Computed values

Calculations on the HO–Si–Si–F surface dimer with Quantum ESPRESSO (PBE, equivalent core) yield a Si 2p XPS shift of the right-hand atom of 0.98 eV. Calculations on the NC-Si(O)-Si-H dimer structure (ε = +1%) with VASP (PBE, half hole) yield a Si 2p XPS shift of the right-hand atom of -0.09 eV.